Calculated properties

- ScPd2Zn (No. 123): hybrid DFT (HSE06) density of electronic states g(E) within roughly 0.2 eV on either side of the Fermi level 0.469 states/eV per atom, ⟨v_F⟩ 4.922 10⁵ m/s
- Ca2Ni7 (No. 166): DFT (r2SCAN) average net Bader charge per Ca atom 1.31 e, average net Bader charge per Ni atom -0.37 e
- Cs2NaAlAs2 (No. 72): r2SCAN+rVV10 formation energy per atom -0.8 eV atom⁻¹
- MgNb2O6 (magnesium niobate) (No. 60), Mg-site vacancy (VMg): r2SCAN with HSE06 band edges (remark: further charges may be stable) unpaired electron number in the q = +3 state 1, unpaired electron number in the q = +2 state 2, unpaired electron number in the q = +1 state 1, unpaired electron number in the q = -2 state 0.00
- SnHgZn2S4 (No. 121): DFT (r2SCAN) (remark: doubtful: two programs disagree under PBEsol) CBM effective mass 0.65 mₑ
- Ti2TaRh3 (No. 123): DFT (r2SCAN) R(450 nm) 51 %, R(550 nm) 53 %, R(633 nm) 54 %, R(650 nm) 55 %
- cadmium metagermanate ilmenite (No. 148), at a temperature of 300 K: DFT (r2SCAN) median MFP of heat-carrying phonons 59 nm, v_median of heat-carrying phonons 3.4 km/s, τ_median of heat-conducting phonons 18 ps
- KAgMnCl4 (No. 11): hybrid DFT (HSE06) theoretical smallest direct gap 4.46 eV
- orthorhombic perovskite SrNbO3, at a temperature of 300 K: DFT (r2SCAN) (remark: metallic, and in good metals electrons carry most of the heat; the lattice part leaves out scattering by electrons, so may be too high) electronic thermal conductivity from the Wiedemann–Franz law at 300 K 67 W/m-K, intragrain lattice thermal conductivity along a for a grain size of 100 nm 4.1 W/m-K, lattice thermal conductivity along the b axis within a single 100 nm grain 4.0 W/m-K, lattice thermal conductivity along the c axis within a single 100 nm grain 3.9 W/m-K
- Au4Ag2Sn3 (No. 12): PET-OMAD-S (machine-learned potential) mean atomic volume 20 A^3/atom
- SrCu2S2 (Pnma), (100) surface, ending in half a plane of Sr over S: DFT (r2SCAN) out-of-plane displacement of outer strontium atoms (positive away from the slab centre) -0.68 Å
- Sr23CuW7ReO48 (No. 1): r2SCANh density ρ 6.12 g/cc, energy relative to competing phases 14 meV per atom
- tetragonal zirconium dioxide, +1.5% shear deformation between [100] and [001]: r2SCAN+D3(BJ) theoretical lowest direct band-gap energy E_dir 4.722 eV [experimental value: ZrO2 (tetragonal, P42/nmc): smallest direct gap 5.87 eV (film, nanostructure, 5 nm layers in Al2O3 nanolaminate, Al2O3 absorption subtracted, optical transmission and reflection)]
- Sr2GdRuO6 (P21/c): DFT (r2SCAN) shear modulus μ 67.5 GPa, Young's modulus E 175 GPa, Poisson ratio 0.30, density ρ 6.32 g/cc, modulus of hydrostatic compression 146 GPa, universal anisotropy index (5G_V/G_R + K_V/K_R − 6) 0.37
- Y6RhAl2 (No. 189): DFT (r2SCAN) ρ × λ (worst axis) 47.2 ×10⁻¹⁶ Ω m², transport spin polarization 17 %
- VMoN (No. 129): optB88-vdW mean atomic volume 11 A^3/atom
- BaAg2SiSeS3 (No. 1): DFT (r2SCAN) (remark: signs depend on the cell's orientation) piezoelectric modulus e11 0.16 C/m², piezoelectric modulus e12 -0.03 C/m², piezoelectric modulus e13 0.12 C/m², piezoelectric modulus e14 0.04 C/m², piezoelectric modulus e15 0.01 C/m², piezoelectric modulus e16 0.01 C/m²
- YPd4Ga6 (No. 187): DFT (r2SCAN) Y 4d contribution to N(E_F) in states per eV per Y atom 0.62, Pd 4d contribution to N(E_F) in states per eV per Pd atom 0.19, Ga 4s contribution to N(E_F) in states per eV per Ga atom 0.072, Ga 4p contribution to N(E_F) in states per eV per Ga atom 0.29
- Ra2TeSe (No. 166): r2SCAN+rVV10 formation energy per atom -2.1 eV atom⁻¹
- Sc3Mg3In2 (No. 6): DFT (r2SCAN) number of electrons in occupied 3d states per Sc atom 2.0, mean energy of the filled scandium 3d states measured from the Fermi level -1.31 eV, number of electrons in occupied 5s states per In atom 1.4, mean energy of the filled indium 5s states measured from the Fermi level -5.92 eV, number of electrons in occupied 5p states per In atom 3.2, mean energy of the filled indium 5p states measured from the Fermi level -2.23 eV
- Mg2TiO4 (C2/m): DFT (PBEsol) elastic-constant Debye temperature T_D 585.7 K
- TiS2 (titanium disulfide) (No. 166), hole carriers: r2SCAN + spin-orbit coupling (remark: The undoped crystal's own electrons and holes change the coefficient by 10 μV/K or more up to 10¹⁹ per cm³ at 300 K, up to 10²⁰ at 600 K and up to 10²⁰ at 900 K, and the second set's often at heavier doping and lower temperature too. Those values hang on the gap, and on giving electrons and holes the same relaxation time. r2SCAN usually makes a gap too narrow. HSE06 gives these bands a gap of 0.61 eV) Seebeck coefficient α for a doping density of 1e+18/cm³ at 300 K 188 uV/K, Seebeck coefficient α for a doping density of 1e+19/cm³ at 300 K 226 uV/K, Seebeck coefficient α for a doping density of 1e+20/cm³ at 300 K 104 uV/K, Seebeck coefficient α for a doping density of 1e+21/cm³ at 300 K 36 uV/K
- AuCu2GeTe4 (No. 121), under biaxial strain of +1% in the (001) plane: DFT (r2SCAN) lattice strain perpendicular to the (001) planes -1.356 %
- MgS (F-43m): DFT (r2SCAN) electron density-of-states effective mass 0.28 mₑ, N_C (300 K) 3.7e+18 per cm³, energy distance from the lowest conduction band to the next 4.28 eV, m_h* 1.6 mₑ, effective hole mass for density of states calculations 6.2 mₑ, effective DOS N_v (T = 300 K) 3.9e+20 per cm³